First-principles data

formula  symmetry  system  theory  remark  result
zircon-type hafnium(IV) silicate  -  Ti_Hf-Vac_Hf complex  HSE06 hybrid DFT  the host may rearrange around Ti_Hf–v_Hf(+2); the host may rearrange around Ti_Hf–v_Hf(+1)  (1+/2+) charge transition level above the VBM 0.74 eV; (1+/2+) charge transition level below the CBM 6.50 eV
TiSnSe3  Pnma  -  r²SCAN+rVV10  -  occupied Se 4p band center relative to the valence band maximum -2.96 eV